crystal; symmetry; case; functional; remark; result; measured
TlOsO3; P1; -; r2SCAN; -; "density 10.53 g/cm³; energy above competing phases -9 meV/atom; cohesive energy 4.81 eV/atom; states at Fermi level 0.08 per eV per atom"; -
Gd2MoO6; C2/c; -; r2SCAN+U; -; "density 7.07 g/cm³; energy above competing phases -51 meV/atom"; -
CsSiH; P2_1/m, #11; -; HSE03; -; calculated band gap 0.75 eV; -
Sr6Pd5O15; C2, #5; fluorine at the oxygen position (F_{O}), Wyckoff site 4c, atomic coordinates 0.14, 0.85, 0.85; HSE06; -; "transition level above valence band (+1/0) 1.12 eV; transition level below conduction band (+1/0) 1.43 eV; transition level above valence band (0/-1) 1.53 eV; transition level below conduction band (0/-1) 1.02 eV"; -
Mg6RhIn; R-3m, #166; -; r2SCAN; -; "interband ε2 (0.5 eV) 69; interband ε2 (0.75 eV) 38; interband ε2 (1 eV) 35; interband ε2 (1.25 eV) 33; interband ε2 (1.5 eV) 38; interband ε2 (2 eV) 22"; -
ordered Ge0.4375Si0.5625; Pm, #6; indium at the germanium position (In_{Ge}), 1a site, fractional coordinates 0.63, 0, 0.63, growth limit where the defect forms most readily; r2SCAN with HSE06 band edges; -; formation energy with Fermi level in mid gap 0.82 eV; -
Y6NiGa3Ge2; P2_1/m, #11; -; r2SCAN; -; formation energy -0.79 eV/atom; -
Ba3MgSb2O9; P6_3/mmc, #194; -; r2SCAN; -; static dielectric constant 17.2; static permittivity 21.5 (ceramic, at 5.1 GHz)
Ir(111) in contact with ZrSiO4(100); -; -; r2SCAN+rVV10 with HSE06 band edges; -; electron barrier 2.54 eV; -
CaTiPt2Ge; I-4m2; -; r2SCAN; -; volume 19.0 Å³/atom; -
NaTiO(PO4); Pna2_1, #33; -; r2SCAN; -; volume 13.0 Å³/atom; -
ordered Mg0.25Cd0.75Te; I-42m, #121; -; HSE06 with spin–orbit coupling; -; undoped carriers of each sign (900 K) 4.3e+14 per cm³; -
La3Mg7Cu4; C2/m, #12; -; r2SCAN; -; "shear modulus 12.7 GPa; Young's modulus 35.0 GPa; Poisson ratio 0.38; density 4.44 g/cm³; hydrostatic bulk modulus 48.6 GPa; universal anisotropy index 1.7"; -
Ca2(Se2O5)(SeO3); P-1, #2; -; r2SCAN; -; "electron mass (at 36° from the normal to the ab plane) 0.95 m_e; electron mass (at 37° from a) 5.8 m_e; electron mass (at 7° from b) 18 m_e"; -
Ti2Si; P6_3/mmc, #194; -; r2SCAN; -; "permittivity at 633 nm (ε1) 0.41; permittivity at 633 nm (ε2) 22"; -
amorphous Si68Al32 oxide; -; -; r2SCAN+rVV10; a learned potential made the glass; "harmonic heat capacity (500 K) 0.983 J/(g K); harmonic heat capacity (600 K) 1.05 J/(g K)"; -